Simulation summary

Compound; Symmetry; Case; Method; Result
hexagonal niobium diboride; -; -; DFT-PBEsol; volume per atom 9 Å3/atom
(100)-oriented Na2CdSnS4 surface; I-4; t_film = 12.9 Å; hybrid DFT (HSE06); surface ionization energy 6.7 eV
AgInO(AsO4); P-1; -; r²SCAN+rVV10; ΔHf -1.2 eV/atom
ZnH4C4O4 (zinc succinate); C2; -; hybrid DFT (HSE06); "calculated smallest valence-to-conduction band separation at the same k-point 7.09 eV; calculated E_gap with SO coupling 6.90 eV"
SnNb2Te4; P2_1/c; -; r²SCAN+rVV10; "monolayer electron affinity 4.37 eV; vertical distance between the top and bottom atoms of a layer 3.78 angstrom; center-to-center distance between adjacent layers in the bulk 7.16 angstrom; min. interlayer contact length 3.84 angstrom"
Zr3TcZn2; P4/mmm; -; DFT (r2SCAN); "number of electrons in occupied 4d states per Zr atom 3.3; occupied Zr 4d band center relative to the Fermi level -1.84 eV; number of electrons in occupied 4d states per Tc atom 6.3; occupied Tc 4d band center relative to the Fermi level -2.00 eV; number of electrons in occupied 3d states per Zn atom 9.9; occupied Zn 3d band center relative to the Fermi level -7.18 eV"
NiTe (nickel(II) telluride); R3m; (11-20) slab, t_film = 5.2 Å; PBEsol+DMFT; "largest persistent d-electron local moment in the paramagnet 0.151 μ_B; highest instantaneous on-site magnetic moment of the d electrons 1.006 μ_B; quasiparticle mass renormalization 1.435"
Sc4CoNi3; P4/mmm; (110) surface, 11.0 Å film; PET-OMat-S (machine-learned potential); E_surf 1.3 J m-2